Computed values

When CaCu3Fe2Sb2O12 (Pn-3, #201) is calculated with r2SCAN, the Weiss temperature θW is -235 K and the exchange stiffness constant is 2.3 pJ/m.